When Cu9O2(SeO3)4Cl6 (C2/m) is calculated with DFT (r2SCAN), the m*_h,b is 1.5 mₑ, the effective hole mass parallel to a is 12 mₑ and the hole effective mass perpendicular to the ab plane is 41 mₑ.

We ran DFT (r2SCAN) on K3Ca2NbO6 (C2/m) and found that its hole effective mass at 6° from the a axis is 3.3 mₑ, its m*_h,b is 4.3 mₑ and its hole effective mass at 6 degrees from the direction perpendicular to the ab plane is 10 mₑ.

We ran r²SCAN+rVV10 on Rb2CdPuS4 (P2/m) and found that its m*_h,b is 0.37 mₑ and its effective hole mass parallel to a is 2.9 mₑ.

We ran DFT (r2SCAN) on Cs2CaTa6Cl18 (R-3) and found that its hole effective mass in the ab plane is 16 mₑ and its hole effective mass along the c axis is 4.5 mₑ.

We ran DFT (r2SCAN) on Rb3PbIn3O8 (R-3m) and found that its hole effective mass in the ab plane is 3.3 mₑ and its hole effective mass along the c axis is 13 mₑ.

When Sb2AsS2 (C2/m) is calculated with r²SCAN+rVV10, the m_h at 10° to [001] is 0.21 mₑ, the hole eff. mass (10° from bc-plane normal) is 0.37 mₑ and the m*_h,b is 0.78 mₑ.

We ran DFT (r2SCAN) on KHSeO3 (P-1) and found that its m_h* at 6° from [011] is 2.1 mₑ, its m_h* at 6° from [01−1] is 4.2 mₑ and its hole eff. mass (5° from bc-plane normal) is 26 mₑ.

We ran DFT (r2SCAN) on YTaNi2Sn2 (Pmn21) and found that its m*_h,b is 0.60 mₑ, its hole effective mass along the c axis is 1.0 mₑ and its effective hole mass parallel to a is 2.3 mₑ.

When RbNa2NpBr6 (R3) is calculated with r²SCAN+rVV10, the hole effective mass along the c axis is 39 mₑ.

We ran r²SCAN+rVV10 on FrPH2 (Pmmn) and found that its m*_h,b is 0.37 mₑ, its effective hole mass parallel to a is 1.1 mₑ and its hole effective mass along the c axis is 34 mₑ.

We ran r²SCAN+U on GaGeMoO6 (P42nm) and found that its hole effective mass in the ab plane is 3.0 mₑ and its hole effective mass along the c axis is 3.8 mₑ.

We ran r²SCAN+rVV10 on C4H10N14O3 (P-1) and found that its effective hole mass parallel to a is 2.3 mₑ and its m_h* (5° from b*) is 46 mₑ.